Calculated properties

[r2SCAN meta-GGA] tetragonal Ta₃Au₂ (space group I4/mmm): absorptive part of the interband relative permittivity at 3 eV = 21, absorptive part of the interband relative permittivity at 5 eV = 12
[HSE06 hybrid DFT] tetragonal CdSiSb₂ (space group I-42d): computed bandgap energy = 0.88 eV
[r2SCAN meta-GGA] La2Sc4Sn3O2 (space group I4/mmm): d_NN(Sc–O) = 2.23 angstrom, d_NN(La–O) = 2.72 angstrom, d_NN(Sc–Sn) = 2.98 angstrom
[r2SCAN+rVV10] orthorhombic Ag₂SnTe₃ (space group Fdd2): V_zz at the Sn nucleus = -9.44 ×10²¹ V/m², asymmetry parameter of the electric field gradient at Sn = 0.70